Calculated properties

r2SCAN+rVV10 run on trigonal Cr2MnK2Te5 [P3m1] finished: crystal density = 4.93 g/cm^3, crystal binding energy relative to isolated atoms = 3.27 eV/atom
DFT-r2SCAN run on trigonal Zr2N2Te [P-3m1] finished: crystal density = 6.69 g/cm^3, decomposition energy (negative if stable) = 5 meV per atom, crystal binding energy relative to isolated atoms = 6.29 eV/atom, density of states at the Fermi level = 0.11 per eV per atom
DFT-r2SCAN run on hexagonal Fe5Th [P6/mmm] finished: crystal density = 9.27 g/cm^3, decomposition energy (negative if stable) = 17 meV per atom, crystal binding energy relative to isolated atoms = 4.86 eV/atom, density of states at the Fermi level = 0.70 per eV per atom
DFT-r2SCAN run on hexagonal GaLiGe [P63mc] finished: crystal density = 4.85 g/cm^3, decomposition energy (negative if stable) = 9 meV per atom, crystal binding energy relative to isolated atoms = 3.08 eV/atom, density of states at the Fermi level = 0.01 per eV per atom; vs experimental value: density = 4.84 g/cm³ (hexagonal, from lattice constants)
r2SCAN+rVV10 run on Cs4CrSiP4 [I222] finished: crystal density = 3.75 g/cm^3, decomposition energy (negative if stable) = 44 meV per atom, crystal binding energy relative to isolated atoms = 3.14 eV/atom, density of states at the Fermi level = 0.28 per eV per atom
DFT-r2SCAN run on orthorhombic MoVCsO6 [Imma] finished: crystal density = 4.87 g/cm^3, decomposition energy (negative if stable) = 60 meV per atom, crystal binding energy relative to isolated atoms = 5.42 eV/atom
DFT-r2SCAN run on La2CuNiO6 [P21/c] finished: crystal density = 7.26 g/cm^3, decomposition energy (negative if stable) = 1 meV per atom, crystal binding energy relative to isolated atoms = 5.72 eV/atom, density of states at the Fermi level = 0.10 per eV per atom
DFT-PBE run on NbFeSi [Pnma] finished: crystal density = 7.24 g/cm^3, decomposition energy (negative if stable) = -69 meV per atom, crystal binding energy relative to isolated atoms = 6.11 eV/atom, density of states at the Fermi level = 0.88 per eV per atom
DFT-PBE run on orthorhombic RhMnGe [Ima2] finished: crystal density = 8.65 g/cm^3, decomposition energy (negative if stable) = 16 meV per atom, crystal binding energy relative to isolated atoms = 4.80 eV/atom, density of states at the Fermi level = 0.49 per eV per atom
DFT-r2SCAN run on tetragonal Ir2OsSc [P4/mmm] finished: crystal density = 17.07 g/cm^3, crystal binding energy relative to isolated atoms = 7.00 eV/atom, density of states at the Fermi level = 0.85 per eV per atom
DFT-r2SCAN run on hexagonal NaCl [P63/mmc] finished: crystal density = 1.80 g/cm^3, decomposition energy (negative if stable) = 59 meV per atom, crystal binding energy relative to isolated atoms = 3.23 eV/atom; vs experimental value: NaCl (Fm-3m): cohesive energy = 3.19 eV per atom; NaCl (halite, Fm-3m): density = 2.2 g/cm³
r2SCAN+U run on rhombohedral CrNiBi2O6 [R3] finished: crystal density = 8.67 g/cm^3, decomposition energy (negative if stable) = 61 meV per atom, density of states at the Fermi level = 0.25 per eV per atom
DFT-r2SCAN run on rhombohedral TaNaO3 [R-3] finished: crystal density = 6.52 g/cm^3, decomposition energy (negative if stable) = 28 meV per atom, crystal binding energy relative to isolated atoms = 6.38 eV/atom; vs experimental value: TaNaO3 (Pnma): density = 7.127 g/cm³ (single crystal)
DFT-r2SCAN run on NiRuSe4 [P21/c] finished: crystal density = 7.30 g/cm^3, decomposition energy (negative if stable) = 8 meV per atom, crystal binding energy relative to isolated atoms = 3.93 eV/atom
DFT-r2SCAN run on cubic RhZrAs [F-43m] finished: crystal density = 7.99 g/cm^3, decomposition energy (negative if stable) = 11 meV per atom, crystal binding energy relative to isolated atoms = 5.81 eV/atom
r2SCAN+U run on orthorhombic PdNiK2F6 [Pmn21] finished: crystal density = 4.20 g/cm^3, decomposition energy (negative if stable) = 9 meV per atom
DFT-r2SCAN run on triclinic Na2AsF5 [P-1] finished: crystal density = 3.03 g/cm^3, crystal binding energy relative to isolated atoms = 3.76 eV/atom
r2SCAN+rVV10 run on LiTiCl4 [Fmmm] finished: crystal density = 2.54 g/cm^3, decomposition energy (negative if stable) = 27 meV per atom, crystal binding energy relative to isolated atoms = 3.97 eV/atom
DFT-r2SCAN run on rhombohedral U2SrO7 [R-3m] finished: crystal density = 8.40 g/cm^3, crystal binding energy relative to isolated atoms = 6.59 eV/atom
DFT-r2SCAN run on La3Sn2Si [C2/c] finished: crystal density = 6.25 g/cm^3, decomposition energy (negative if stable) = 44 meV per atom, crystal binding energy relative to isolated atoms = 4.67 eV/atom, density of states at the Fermi level = 0.73 per eV per atom
DFT-PBEsol run on cubic In3AlP4 [P-43m] finished: crystal density = 4.290 g/cm^3, mean NN distance = 2.443 Å, unit-cell parameter a = 5.766 Å, average bond length from In to its 4 closest atoms = 2.536 Å, average bond length from Al to its 4 closest atoms = 2.387 Å
DFT-r2SCAN run on alpha-AlLiH4 finished: crystal density = 0.94 g/cm^3, decomposition energy (negative if stable) = 28 meV per atom, crystal binding energy relative to isolated atoms = 2.62 eV/atom; vs experimental value: density = 0.917 g/cm³ (relative density), cohesive energy = 1472.7 kJ/mol (298.15 K, atomisation enthalpy at 298 K)
DFT-r2SCAN run on B1 BaO finished: crystal density = 5.98 g/cm^3, decomposition energy (negative if stable) = -511 meV per atom, crystal binding energy relative to isolated atoms = 5.20 eV/atom; vs experimental value: density = 6.09 g/cm³ (halite, calculated from molar volume), cohesive energy = 5.15 eV per atom (from formation heats)
DFT-r2SCAN run on tetragonal Ru4SrBaAs4 [P4/mmm] finished: crystal density = 7.46 g/cm^3, decomposition energy (negative if stable) = 1 meV per atom, crystal binding energy relative to isolated atoms = 4.84 eV/atom, density of states at the Fermi level = 0.33 per eV per atom
DFT-r2SCAN run on cubic FeAgK2F6 [Fm-3m] finished: crystal density = 3.76 g/cm^3, crystal binding energy relative to isolated atoms = 3.99 eV/atom
DFT-r2SCAN run on tetragonal Au2Sc [I4/mmm] finished: crystal density = 13.27 g/cm^3, decomposition energy (negative if stable) = -94 meV per atom, crystal binding energy relative to isolated atoms = 4.50 eV/atom, density of states at the Fermi level = 0.34 per eV per atom
DFT-r2SCAN run on tetragonal V2KP2 [I4/mmm] finished: crystal density = 3.22 g/cm^3, crystal binding energy relative to isolated atoms = 4.09 eV/atom, density of states at the Fermi level = 0.351 per eV per atom
DFT-r2SCAN run on NbCoP2 [P63/mmc] finished: crystal density = 6.43 g/cm^3, decomposition energy (negative if stable) = 26 meV per atom, crystal binding energy relative to isolated atoms = 5.26 eV/atom, density of states at the Fermi level = 0.41 per eV per atom
DFT-r2SCAN run on tetragonal Cs4Si5 [I4] finished: crystal density = 3.11 g/cm^3, decomposition energy (negative if stable) = 67 meV per atom, crystal binding energy relative to isolated atoms = 2.98 eV/atom
r2SCAN+rVV10 run on tetragonal PtCoFe2 [P4/mmm] finished: crystal density = 12.10 g/cm^3, decomposition energy (negative if stable) = 62 meV per atom, crystal binding energy relative to isolated atoms = 5.45 eV/atom, density of states at the Fermi level = 0.45 per eV per atom
DFT-r2SCAN run on cubic RhMg2Si [F-43m] finished: crystal density = 5.02 g/cm^3, decomposition energy (negative if stable) = 261 meV per atom, crystal binding energy relative to isolated atoms = 3.71 eV/atom, density of states at the Fermi level = 0.31 per eV per atom
DFT-r2SCAN run on hexagonal MoTiC2 [P63/mmc], no spin finished: crystal density = 6.91 g/cm^3, crystal binding energy relative to isolated atoms = 7.01 eV/atom, density of states at the Fermi level = 0.081 per eV per atom